First-principles data

When Tl2Cu2PaS4 (C2/m) is calculated with HSE06, the calculated band gap is 1.2 eV.

We ran B3PW91 on Ba2SbAsO6 (Cm) and found that its calculated band gap is 1.8 eV.

When Zr30GaSn18Si5 (R-3m) is calculated with r2SCAN, the calculated band gap is 0.0 eV.

We ran HSE06 on zinc-blende BeS (F-43m) ((111) plane strained biaxially by -1%) and found that its calculated band gap is 4.1 eV. As measured, unstrained BeS (F-43m) has a band gap of 5.5 eV.

We ran r2SCAN+D3(BJ)-ATM on NbWSiP (Imm2) and found that its calculated band gap is 0.0 eV.

When C22H14N2 (P2_1/c) is calculated with LMBJ, the calculated band gap is 2.4 eV.

We ran GW (G0W0 from HSE06) on Y2Si3O9 (P6_3/mcm) and found that its calculated band gap is 8.1 eV.

When KLaF4 (P4/mmm) (in the RbLaF4 lattice) is calculated with RS-DDH, the calculated band gap is 11.0 eV.